Simulation summary

| formula | space group | method | result |
|---|---|---|---|
| Zr3HfCu2 | P4/mmm | LDA | unit cell volume 107.2 Å³; number of formula units Z 1 |
| orthorhombic RbFe₂S₃ | Cmcm | r2SCAN | unit cell volume 581.3 Å³; number of atoms in the cell 24 |
| rhombohedral ScAsSe₂Te | R3m | r2SCAN+D3(BJ) | unit cell volume (hexagonal axes, 15 atoms) 371.7 Å³ |
| tetragonal Ca₂Sc₂Sb₂P | I4/mmm | PBEsol | unit cell volume (Z = 2) 370.4 Å³ |
| cubic TaP | Fm3̄m | SevenNet-l3i5 (machine-learned potential) | unit cell volume (8 atoms) 128.2 Å³ |
| 2H-Ag | - | LDA | unit cell volume (2 atoms) 32.11 Å³; volume per atom 16.06 Å³ |
| trigonal ScCuSe₂ | P3̄m1 | vdW-DF3-opt2 | unit cell volume (Z = 1) 75.82 Å³ |
| orthorhombic SnBi₂Se₄ | F222 | PET-MAD-S 1.6 (machine-learned potential) | unit cell volume 820.3 Å³; number of formula units Z 4 |